{"compound": "zinc-blende ZnSe", "method": "PET-OMAD-S (machine-learned potential)", "unit cell volume (Z = 4) [Å³]": 179.0, "volume per atom [Å³]": 22.38}